Re2S3Se (P-3m1) / PBE+D3(BJ) / volume of the conventional unit cell 207.9 Å³ / number of formula units Z 2 / volume per atom 17.33 Å³
cubic Li6AsO5Cl (F-43m) / rSCAN / unit cell volume 596.2 Å³ / number of formula units Z 4
monoclinic SnHfSe4 (C2/m) / PBE+D3(BJ) / unit cell volume 603.9 Å³ / number of formula units Z 4
monoclinic BST 50/50 (Cm) / PBEsol / conventional cell volume (20 atoms) 244.6 Å³
monoclinic Sn2Ge2Si3C (Pm) / r²SCAN / cell volume 346.1 Å³ / number of formula units Z 2 / volume per atom 21.63 Å³
CdZn3O4 (P3m1) / MACE-MPA-0 (machine-learned potential) / cell volume 107.7 Å³ / number of formula units Z 1
Sr2Zn2SnN4 (R-3m) / r²SCAN / volume of the conventional unit cell (hexagonal axes, 27 atoms) 374.2 Å³
hexagonal hafnium(IV) sulfide (P6_3mc) / LDA / unit cell volume 126.8 Å³ / number of formula units Z 2 / volume per atom 21.13 Å³
CuFeS2 (I-42d) / vdW-DF2 / unit cell volume (16 atoms) 314.7 Å³ / volume per atom 19.67 Å³
tetragonal RuMgSc2C (P4/mmm) / r²SCAN / unit-cell volume (5 atoms) 83.55 Å³
monoclinic LiAsI4 (C2/m) / PET-OMAD-S+D3(BJ) (machine-learned potential) / unit cell volume (12 atoms) 354.7 Å³
rhombohedral Cu4Ru (R-3m) / PBEsol / conventional cell volume (hexagonal axes) 178.6 Å³ / number of formula units Z 3 / volume per atom 11.90 Å³